DFT results

| Formula | Space group | Functional | Result |
|---|---|---|---|
| TiMnFe4 | F-43m, no. 216 | SevenNet-0 (machine-learned potential) | formation energy from the elements -0.17 eV/atom |
| La2Au4ZnGa3 | P-4m2 | r2SCAN meta-GGA | Vzz(La) 4.65 ×10²¹ V/m²; EFG asymmetry (La) 0.03; absolute value of the nuclear quadrupole coupling constant of lanthanum 23.2 MHz; highest NQR transition frequency for La 4.96 MHz; Vzz(Zn) -0.29 ×10²¹ V/m²; EFG asymmetry (Zn) 0.00 |